Simulation summary

C4H8Cl3GaO (P21/m) was studied in r²SCAN+rVV10, where its ρ equals 1.96 g/cm3.

SrAuSnF7 (P-1) was studied in DFT-r2SCAN, where its ρ equals 5.91 g/cm3, its decomposition energy ΔE_d (compound minus competing phases) equals 35 meV atom⁻¹ and its atomization energy per atom equals 4.25 eV per atom.

Within DFT-r2SCAN, La4Fe2Sn5 (P-1) is found to have a ρ of 6.96 g/cm3.

Zr0.47Hf0.29Y0.19Ti0.05Ox glass was studied in r²SCAN+rVV10 (remark: a learned potential made the glass), where its mass density equals 6.62 g/cm3.

Si0.53Na0.26Zr0.12Ti0.09Ox glass was studied in r²SCAN+rVV10 (remark: a learned potential made the glass), where its mass density equals 2.80 g/cm3.

Within r²SCAN+rVV10, amorphous In55Si25Al13Zn7 oxide (remark: a learned potential made the glass) is found to have a mass density of 5.18 g/cm3.

Ti3Ru4Cu (R-3m) was studied in DFT-r2SCAN, where its ρ equals 9.114 g/cm3, its mean nearest-neighbour (NN) spacing equals 2.576 Å, its a-axis lattice constant equals 4.297 Å, its length of lattice vector c equals 20.90 Å and its average distance from the Cu site to its 8 nearest neighbors equals 2.645 Å.

Dy6Ga3Sn7 (P-6) was studied in DFT-r2SCAN, where its ρ equals 8.40 g/cm3, its decomposition energy ΔE_d (compound minus competing phases) equals 27 meV atom⁻¹ and its DOS at the Fermi level equals 0.28 per eV per atom.

Sr2PdPt3In4 (P-4m2) was studied in DFT-r2SCAN, where its ρ equals 9.40 g/cm3.

As measured, CuGaS2 (I-42d) has a density of 4.36 g/cm³ (gallite) and a = 5.35, c = 10.46 Å (chalcopyrite, 298 K). Within DFT-HSE06, chalcopyrite CuGaS2 (I-42d) is found to have a ρ of 4.337 g/cm3, a mean nearest-neighbour (NN) spacing of 2.298 Å, an a-axis lattice constant of 5.360 Å, a length of lattice vector c of 10.52 Å and an average distance from the Cu site to its 4 nearest neighbors of 2.324 Å.

In the lab, AgSbTe2 (Fm-3m) shows a density of 7.12 g/cm³ (X-ray density). Within r²SCAN+rVV10, AgSbTe2 (R-3m) is found to have a ρ of 7.24 g/cm3, an atomization energy per atom of 2.84 eV per atom and a DOS at the Fermi level of 0.246 per eV per atom.

Sr2PdPtCd6 (Amm2) was studied in DFT-r2SCAN, where its ρ equals 7.753 g/cm3, its mean nearest-neighbour (NN) spacing equals 2.849 Å, its a-axis lattice constant equals 6.194 Å, its unit-cell edge length b equals 6.244 Å and its first-shell ⟨d⟩ at the Cd site equals 2.773 Å.

Gd7InMo12O48 (Cm) was studied in DFT-r2SCAN, where its ρ equals 4.47 g/cm3, its decomposition energy ΔE_d (compound minus competing phases) equals 18 meV atom⁻¹ and its atomization energy per atom equals 6.05 eV per atom.

RbNaO (F-43m) was studied in DFT-HSE06, where its ρ equals 3.329 g/cm3, its mean nearest-neighbour (NN) spacing equals 2.722 Å, its a-axis lattice constant equals 6.285 Å and its average distance from the Na site to its 4 nearest neighbors equals 2.722 Å.

Within DFT-r2SCAN, Cs2RbCa2VMo2O12 (C2/c) is found to have a ρ of 3.94 g/cm3, a decomposition energy ΔE_d (compound minus competing phases) of 25 meV atom⁻¹ and an atomization energy per atom of 5.41 eV per atom.

In experiments on NaSO2 (P2/c), the density is 2.37 g/cm³. NaSO2 (P2/c) was studied in DFT-r2SCAN (remark: elastically unstable), where its ρ equals 2.44 g/cm3.

Within a learned potential, amorphous Al73Si17Sc10 oxide is found to have a mass density of 2.906 g/cm3, a number density of 83.256 atoms/nm³ and a mean coordination of the cations of 4.520.

Si0.88Na0.12Ox glass was studied in r²SCAN+rVV10 (remark: a learned potential made the glass), where its mass density equals 2.283 g/cm3, its modulus of elasticity equals 66.791 GPa, its average cation coordination equals 4.184, its bond length averaged over all bonds equals 1.763 Å and its E_form equals -2.914 eV per atom.

Within r²SCAN+rVV10, zirconium scandium hafnium oxynitride glass (Zr0.67Sc0.21Hf0.12O0.776N0.746) (remark: a learned potential made the glass) is found to have a mass density of 5.75 g/cm3.

Y2Cu2O2(OH)SeS (R-3m) was studied in r²SCAN+D4, where its ρ equals 5.26 g/cm3, its decomposition energy ΔE_d (compound minus competing phases) equals 29 meV atom⁻¹ and its DOS at the Fermi level equals 0.23 per eV per atom.

Within r²SCAN+rVV10, Au8Sb6Se17 (P-1) (treated as non-magnetic) is found to have a ρ of 7.22 g/cm3 and an atomization energy per atom of 3.15 eV per atom.

Within r²SCAN+rVV10, Cu2NiHfTe8 (P-3m1) is found to have a ρ of 7.63 g/cm3, a decomposition energy ΔE_d (compound minus competing phases) of 79 meV atom⁻¹, an atomization energy per atom of 3.58 eV per atom and a DOS at the Fermi level of 0.70 per eV per atom.

Ba4Pt3Si16P4 (R3c) (treated as non-magnetic) was studied in r²SCAN+rVV10, where its ρ equals 5.23 g/cm3 and its atomization energy per atom equals 4.89 eV per atom.

Within r²SCAN+U, Rb2MgCrF6 (I4/mmm) is found to have a ρ of 4.23 g/cm3.

amorphous Si85Ta15 oxynitride with 29% N was studied in a learned potential, where its mass density equals 3.377 g/cm3, its number density equals 72.430 atoms/nm³ and its mean coordination of the cations equals 4.150.

ZnGeN2 (Pmc21) was studied in DFT-r2SCAN, where its ρ equals 6.06 g/cm3, its decomposition energy ΔE_d (compound minus competing phases) equals 26 meV atom⁻¹ and its atomization energy per atom equals 4.02 eV per atom.

Experiment gives Al2(PO4)(OH)3 (C2/m) a density of 2.711 g/cm³ (augelite, X-ray density). augelite Al2(PO4)(OH)3 was studied in DFT-r2SCAN, where its ρ equals 2.68 g/cm3.

Within DFT-r2SCAN, ordered Sr2ZrGe0.5Si0.5O6 (R-3) is found to have a ρ of 5.68 g/cm3, a decomposition energy ΔE_d (compound minus competing phases) of 44 meV atom⁻¹ and an atomization energy per atom of 6.26 eV per atom.

When Pd2Ge (Fe2P type, P-62m) is measured, the density is 10.69 g/cm³ (X-ray density). Pd2Ge (P63/mmc) was studied in DFT-r2SCAN, where its ρ equals 10.56 g/cm3, its mean nearest-neighbour (NN) spacing equals 2.591 Å, its a-axis lattice constant equals 4.279 Å, its length of lattice vector c equals 5.664 Å and its first-shell ⟨d⟩ at the Pd site equals 2.800 Å.

Co6CuP4 (P-6m2) was studied in DFT-r2SCAN, where its ρ equals 7.52 g/cm3, its decomposition energy ΔE_d (compound minus competing phases) equals 19 meV atom⁻¹, its atomization energy per atom equals 4.58 eV per atom and its DOS at the Fermi level equals 0.22 per eV per atom.

La5V3O7Se6 (Pmmn) was studied in DFT-r2SCAN, where its ρ equals 6.34 g/cm3.

IrRh2P3I5Cl (Cm) was studied in r²SCAN+D3(BJ), where its ρ equals 6.463 g/cm3, its mean nearest-neighbour (NN) spacing equals 2.447 Å, its a-axis lattice constant equals 6.387 Å, its unit-cell edge length b equals 11.07 Å, its length of lattice vector c equals 8.440 Å and its cell angle beta (conventional cell) equals 90.10 degrees.